First-principles data

At the r2SCAN level, MgCoGe (P4/nmm) (remark: the magnetic order is undecided) shows a total magnetic moment of 0.00 μB per formula unit.